First-principles data

With r²SCAN+U, we obtain for spinel cadmium dichromium tetraoxide a Cd-projected mean phonon frequency of 140 cm-1, a Cr-projected mean phonon frequency of 319 cm-1 and an O-projected mean phonon frequency of 480 cm-1.
Calculations on MnSeO4 in Cmcm with r²SCAN+U yield a Mn-projected mean phonon frequency of 178 cm-1, a Se-projected mean phonon frequency of 337 cm-1 and an O-projected mean phonon frequency of 443 cm-1.
With r2SCAN meta-GGA, we obtain for monoclinic ordered AuGaSe1.5S0.5 in No. 5 an Au-projected mean phonon frequency of 67 cm-1, a Ga-projected mean phonon frequency of 165 cm-1, a Se-projected mean phonon frequency of 152 cm-1 and a S-projected mean phonon frequency of 276 cm-1.
With r2SCAN meta-GGA, we obtain for rhombohedral NaBa3RuO6 in No. 167 a Na-projected mean phonon frequency of 212 cm-1, a Ba-projected mean phonon frequency of 108 cm-1, a Ru-projected mean phonon frequency of 253 cm-1 and an O-projected mean phonon frequency of 360 cm-1.
With r2SCAN meta-GGA, we obtain for trigonal Ca2MgO3 in No. 164 a Ca-projected mean phonon frequency of 259 cm-1, a Mg-projected mean phonon frequency of 272 cm-1 and an O-projected mean phonon frequency of 374 cm-1.
With r²SCAN+rVV10, we obtain for Mg2TeSe in I-42d a Mg-projected mean phonon frequency of 238 cm-1, a Te-projected mean phonon frequency of 96 cm-1 and a Se-projected mean phonon frequency of 132 cm-1.
With r2SCAN meta-GGA, we obtain for orthorhombic Ag2MgCr2O8 in No. 38 an Ag-projected mean phonon frequency of 90 cm-1, a Mg-projected mean phonon frequency of 293 cm-1, a Cr-projected mean phonon frequency of 429 cm-1 and an O-projected mean phonon frequency of 420 cm-1.
With r2SCAN meta-GGA, we obtain for monoclinic zirconium(IV) oxide in No. 14 a Zr-projected mean phonon frequency of 233 cm-1 and an O-projected mean phonon frequency of 446 cm-1.
With r²SCAN+rVV10, we obtain for tetragonal ordered Mg0.5Cd0.5SnP2 in No. 82 a Mg-projected mean phonon frequency of 250 cm-1, a Cd-projected mean phonon frequency of 98 cm-1, a Sn-projected mean phonon frequency of 136 cm-1 and a P-projected mean phonon frequency of 281 cm-1.
With r2SCAN meta-GGA, we obtain for orthorhombic Rb2Pd3S4 in No. 69 a Rb-projected mean phonon frequency of 61 cm-1, a Pd-projected mean phonon frequency of 149 cm-1 and a S-projected mean phonon frequency of 249 cm-1.
With r2SCAN meta-GGA, we obtain for tetragonal ordered AlAs0.5P0.5 in No. 122 an Al-projected mean phonon frequency of 307 cm-1, an As-projected mean phonon frequency of 179 cm-1 and a P-projected mean phonon frequency of 302 cm-1.
Calculations on C49 titanium disilicide with r2SCAN meta-GGA yield a Ti-projected mean phonon frequency of 271 cm-1 and a Si-projected mean phonon frequency of 306 cm-1.
Calculations on Cu2GaF6 in Pnnm with r2SCAN meta-GGA yield a phonon band center of 251 cm-1, a Debye temperature ΘD based on the mean phonon frequency ⟨ω⟩ of 481 K, a largest phonon band gap of 52 cm-1, a vibrational zero-point energy of 46.6 meV/atom and a constant-volume specific heat (Cv, 298 K) of 0.625 J g⁻¹ K⁻¹.
Calculations on PuNi3-type YNi3 with r2SCAN meta-GGA yield an Y-projected mean phonon frequency of 142 cm-1 and a Ni-projected mean phonon frequency of 184 cm-1.
Calculations on orthorhombic ZnCoPdO4 in No. 74 with r²SCAN+U yield a phonon band center of 357 cm-1, a Debye temperature ΘD based on the mean phonon frequency ⟨ω⟩ of 685 K, a largest phonon band gap of 0 cm-1, a vibrational zero-point energy of 66.4 meV/atom and a constant-volume specific heat (Cv, 298 K) of 0.454 J g⁻¹ K⁻¹.
With r²SCAN+U, we obtain for orthorhombic CsVOF3 in No. 55 a Cs-projected mean phonon frequency of 61 cm-1, a V-projected mean phonon frequency of 348 cm-1, an O-projected mean phonon frequency of 404 cm-1 and a F-projected mean phonon frequency of 289 cm-1.
With r2SCAN meta-GGA, we obtain for tetragonal BaAg2Hg2O4 in No. 125 an Ag-projected mean phonon frequency of 100 cm-1, a Ba-projected mean phonon frequency of 87 cm-1, a Hg-projected mean phonon frequency of 94 cm-1 and an O-projected mean phonon frequency of 375 cm-1.
Calculations on triclinic ordered BaSe1.5S0.5 in No. 1 with r²SCAN+rVV10 yield a Ba-projected mean phonon frequency of 87 cm-1, a Se-projected mean phonon frequency of 121 cm-1 and a S-projected mean phonon frequency of 192 cm-1.
With r2SCAN meta-GGA, we obtain for rhombohedral MgPtSc2O6 in No. 148 a Mg-projected mean phonon frequency of 327 cm-1, a Pt-projected mean phonon frequency of 200 cm-1, a Sc-projected mean phonon frequency of 280 cm-1 and an O-projected mean phonon frequency of 462 cm-1.
With r2SCAN meta-GGA, we obtain for Zr3Ni4Bi4 in I-42m a Zr-projected mean phonon frequency of 171 cm-1, a Ni-projected mean phonon frequency of 188 cm-1 and a Bi-projected mean phonon frequency of 103 cm-1.
Calculations on orthorhombic ordered Mg0.5Zn0.5Se in No. 26 with r²SCAN+rVV10 yield a Mg-projected mean phonon frequency of 255 cm-1, a Zn-projected mean phonon frequency of 143 cm-1 and a Se-projected mean phonon frequency of 147 cm-1.
With r2SCAN meta-GGA, we obtain for cubic Ir3Ge7 in No. 229 a phonon band center of 169 cm-1, a Debye temperature ΘD based on the mean phonon frequency ⟨ω⟩ of 324 K, a largest phonon band gap of 0 cm-1, a vibrational zero-point energy of 31.4 meV/atom and a constant-volume specific heat (Cv, 298 K) of 0.216 J g⁻¹ K⁻¹.
With r2SCAN meta-GGA, we obtain for orthorhombic LiNdP4N8 in No. 62 a Li-projected mean phonon frequency of 427 cm-1, a Nd-projected mean phonon frequency of 122 cm-1, a P-projected mean phonon frequency of 587 cm-1 and a N-projected mean phonon frequency of 655 cm-1.
With r2SCAN meta-GGA, we obtain for ullmannite-type PdSbS a Pd-projected mean phonon frequency of 135 cm-1, a Sb-projected mean phonon frequency of 133 cm-1 and a S-projected mean phonon frequency of 227 cm-1.
With r2SCAN meta-GGA, we obtain for rhombohedral CaAl2As2 in No. 166 a Ca-projected mean phonon frequency of 168 cm-1, an Al-projected mean phonon frequency of 269 cm-1 and an As-projected mean phonon frequency of 159 cm-1.
Calculations on monoclinic Sr4GeN4 in No. 15 with r2SCAN meta-GGA yield a Sr-projected mean phonon frequency of 136 cm-1, a Ge-projected mean phonon frequency of 248 cm-1 and a N-projected mean phonon frequency of 399 cm-1.
With r2SCAN meta-GGA, we obtain for triclinic Li4MoO5 in No. 2 a Li-projected mean phonon frequency of 356 cm-1, a Mo-projected mean phonon frequency of 264 cm-1 and an O-projected mean phonon frequency of 443 cm-1.
Calculations on monoclinic yttrium oxide fluoride (YOF) in No. 14 with r2SCAN meta-GGA yield an Y-projected mean phonon frequency of 206 cm-1, an O-projected mean phonon frequency of 434 cm-1 and a F-projected mean phonon frequency of 257 cm-1.
Calculations on orthorhombic Cu3TaTe2S2 in No. 35 with r2SCAN meta-GGA yield a Cu-projected mean phonon frequency of 128 cm-1, a Ta-projected mean phonon frequency of 155 cm-1, a Te-projected mean phonon frequency of 123 cm-1 and a S-projected mean phonon frequency of 271 cm-1.
Calculations on SrRu2P2 in I4/mmm with r2SCAN meta-GGA yield a Sr-projected mean phonon frequency of 103 cm-1, a Ru-projected mean phonon frequency of 196 cm-1 and a P-projected mean phonon frequency of 326 cm-1.
With r2SCAN meta-GGA, we obtain for monoclinic BaAg(CO3)2 in No. 15 a phonon band center of 499 cm-1, a Debye temperature ΘD based on the mean phonon frequency ⟨ω⟩ of 957 K, a largest phonon band gap of 350 cm-1, a vibrational zero-point energy of 92.8 meV/atom and a constant-volume specific heat (Cv, 298 K) of 0.453 J g⁻¹ K⁻¹.
Calculations on half-Heusler VRuSb with r2SCAN meta-GGA yield a V-projected mean phonon frequency of 221 cm-1, a Ru-projected mean phonon frequency of 192 cm-1 and a Sb-projected mean phonon frequency of 162 cm-1.